DFT results

CuAgZn2 (P4/mmm)
functional: r²SCAN
interband ε2 (3 eV): 9.2
interband ε2 (5 eV): 4.2

LiNbO3-type ZnTiO3 (R3c)
functional: r²SCAN
hole mass (in the ab plane): 2.4 m_e
hole mass (along c): 4.3 m_e

silica (SiO₂) (No. 20)
functional: r²SCAN
remark: signs depend on the cell's orientation
electrons' part of the Pockels coefficient (r41): -0.15 pm/V
electrons' part of the Pockels coefficient (r63): -0.15 pm/V
electrons' part of the Pockels coefficient (r52): -0.15 pm/V

CoCrMnO₄ (No. 91)
functional: r²SCAN+U
volume: 10.3 Å³ per atom

Al₃Ru (No. 223)
functional: HSE
volume: 14.4 Å³ per atom

AsAuTe (010) (No. 2), 10.7 Å film
functional: MS-PBEl
calculated band gap: 0.00 eV

AgAuCa₆ (No. 139), neutral point defect V_{Ca} (13-fold site), 32-atom cell, from the pure elements
functional: r²SCAN+SOC
remark: doubtful: it includes the strain energy of another functional's geometry
formation energy: 1.42 eV

N₂Sc₃Sn₂Zr (No. 156), point defect Ti_{Zr}, 1 in 4
functional: MACE-MPA-0 (machine-learned potential)
substitution energy: 0.23 eV

ordered In₀.₂Al₀.₈Sb (No. 44)
functional: r²SCAN+rVV10
calculated least direct gap with spin-orbit coupling: 1.32 eV

In₂Sc₃ (No. 166)
functional: r²SCAN
permittivity at 633 nm (ε1): 5.1
permittivity at 633 nm (ε2): 16

CsF₆InMg (No. 74)
functional: r²SCAN
r2SCAN gap without the coupling: 5.56 eV

aluminum monotelluride (AlTe) (No. 166), -0.75% biaxial strain in the (0001) plane
functional: HSE06+D3(BJ)
calculated smallest direct gap: 2.445 eV

cubic LiBr(100)/tetragonal Sr₃Ti₂O₇(001) heterostructure
functional: r²SCAN+rVV10 with HSE06 band edges
valence offset (film less substrate): 0.695 eV
conduction offset (film less substrate): 3.38 eV

AgScSeTe (No. 166)
functional: PET-OMat-S (machine-learned potential)
formation energy: -0.89 eV per atom

InPPd₃ (No. 1)
functional: r²SCAN
unscreened plasma energy of free electrons: 3.17 eV
least unscreened plasma energy over polarisations: 2.73 eV
lowest plasmon: 13.49 eV
plasmonic quality −ε1/ε2 at 633 nm: 0.16
sunlight absorbed by an opaque piece: 42 %
daylight through a 10 nm film: 28 %

SrCu2BS4 (I-42m)
functional: r²SCAN
resistivity times mean free path along worst axis: 32.0 ×10⁻¹⁶ Ω m²
spin polarisation of current: -10 %

Ni₅Ta (No. 216)
functional: HSE
volume: 11.5 Å³ per atom

NbSSe (No. 164)
functional: r²SCAN+rVV10
bulk modulus: 48 GPa

In₃LiRh₄ (No. 139)
functional: r²SCAN
reflectance (450 nm): 53 %
reflectance (550 nm): 55 %
reflectance (633 nm): 53 %
reflectance (650 nm): 53 %

K2Pb2Ti2O7 (P-3)
functional: r²SCAN
field gradient Vzz (K): 0.37 ×10²¹ V/m²
field gradient's asymmetry (K): 0.00
quadrupole coupling size (K): 0.544 MHz
highest NQR line (K): 0.272 MHz
field gradient Vzz (Pb): -38.7 ×10²¹ V/m²
field gradient's asymmetry (Pb): 0.00

FePS (No. 14), at 300 K
functional: r²SCAN
lattice thermal conductivity within one 100 nm grain (a): 32 W/(m K)
lattice thermal conductivity within one 100 nm grain (b): 35 W/(m K)
lattice thermal conductivity within one 100 nm grain (c): 35 W/(m K)

lisitsynite (BKO₆Si₂)
functional: r²SCAN
electron Frohlich coupling: 2.58
electron polaron binding: 185 meV
electron polaron mass: 0.88 m_e
hole Frohlich coupling: 15.8
mean longitudinal polar phonon: 69 meV

Sr8Co3MnGa4As4O12 (P-42m), double counting: following, bands: r2scan, kelvin: 600
functional: r²SCAN+DMFT at 600 K, paramagnetic
paramagnet's gap by DMFT: 0.0 eV
paramagnet's largest lasting local moment along one axis by DMFT: 0.55 μB
largest instantaneous local moment along one axis by DMFT: 2.22 μB

LuInN2 (I41/amd)
functional: GGA-PBEsol
shear modulus (Hill average): 108.9 GPa
Young's modulus (Hill average): 271.7 GPa
elastic constant C11: 302.0 GPa
elastic constant C12: 95.97 GPa
elastic constant C13: 126.2 GPa